Calculated properties

1. α′-Ag3In (space group Pm-3m), -1.5% biaxial strain in the (001) plane: r²SCAN ρλ figure of merit for basal-plane transport 9.001 10⁻¹⁶ Ω m², ρλ product along [001] 9.571 10⁻¹⁶ Ω m²
2. IrPtNiAl3 (space group P4mm): GGA-PBEsol ρλ figure of merit for basal-plane transport 11.84 10⁻¹⁶ Ω m², ρλ product along [001] 15.29 10⁻¹⁶ Ω m², ν (Hill average) 0.337, longitudinal sound speed in the polycrystalline material 5.252 km/s, aggregate shear-wave velocity VS 2.603 km/s, Debye temperature from elastic constants 368.5 K